First-principles data

crystal & symmetry & theory & result \\
\hline
U2CaSrO8 & C2/m & DFT (r2SCAN) & unit cell volume 317.5 Å³; number of atoms in the cell 24; volume per atom 13.23 Å³ \\
HfSiO4 & I41/amd & DFT (LDA) & conventional cell volume (24 atoms) 247.7 Å³ \\
Ni3Sr4P & Pmm2 & DFT (r2SCAN) & cell volume V 206.4 Å³; number of atoms in the cell 8 \\
TiZr3O6Se2 & Pm & DFT (PBE) & unit-cell volume 185.9 Å³; number of formula units Z 1; volume per atom 15.49 Å³ \\